crystal, symmetry, method, remark, result
Ru-Co-Ni compound RuCo₄Ni₃, C2/m, r2SCAN, another spin order may be lower, total spin moment per formula unit 10.09 μB
copper nickel fluoride (CuNiF₇), P1̄, PBE, -, total magnetic moment 0.00 μB/formula unit